With r²SCAN+U, we obtain for Y2MgMnO6 (space group P21/c) a bulk modulus of 181 GPa.
With r2SCAN, we obtain for Mg5Ag2Ga2 (space group C2/m) a V_zz(Ag) of 2.52 ×10²¹ V/m², a η of the EFG at Ag of 0.49, a V_zz(Ga) of 4.02 ×10²¹ V/m², a η of the EFG at Ga of 0.24, a modulus of the gallium nuclear quadrupole coupling e²Qq/h of 16.6 MHz and a highest zero-field quadrupole resonance frequency of the Ga nuclei of 8.39 MHz.
Calculations on zircon-type HoVO4 (calculated at 300 K) with r2SCAN yield a κ_ph of 8.1 W m-1 K-1, a lattice thermal conductivity κ_l in the absence of isotopic disorder of 8.1 W m-1 K-1, a polycrystalline lattice thermal conductivity (100 nm grain size) of 5.5 W m-1 K-1, a lattice heat diffusivity of 3.5 mm²/s, a volumetric heat capacity at constant volume of 2.35 MJ/(m³ K) and an anharmonic linewidth/frequency (heat-capacity-weighted, %) of 2.1.
With SevenNet-l3i5 (machine-learned potential), we obtain for Ba2AsVN4 (space group P4mm) (remark: without LO-TO splitting) an ω_max(Γ) of 760 cm-1.